DFT results

1. AgCdAlTe3 (Cm): AMSET without the carriers' screening of phonons (r2SCAN's bands fitted to HSE06's, with spin-orbit coupling) peak power factor with electrons at 600 K by AMSET along the best axis 11.2 μW/(cm K²), conductivity with 10¹⁹ electrons per cm³ at 600 K by AMSET 177 S/cm, mobility with 10¹⁹ electrons per cm³ at 600 K by AMSET 111 cm²/(V s)